r²SCAN predicts that MnPtGa in F-43m has a unit-cell volume of 212.2 Å³ and a number of formula units Z of 4.